Computed values

Within r2SCAN+SOC, GaTi2C (#166) is found to have a conventional cell volume (hexagonal axes) of 163.1 Å³ and a number of formula units Z of 3. Within PBEsol, ZrMnO4 (P21/c) is found to have a volume of the conventional unit cell (Z = 2) of 129.9 Å³. AlCo2Fe5 (#51) was studied in r2SCAN, where its cell volume (Z = 2) equals 189.1 Å³. Within vdW-DF-cx, ordered TlIn0.5Ga0.5Se2 (#121) is found to have a volume of the conventional unit cell of 421.0 Å³ and a number of atoms in the cell of 16.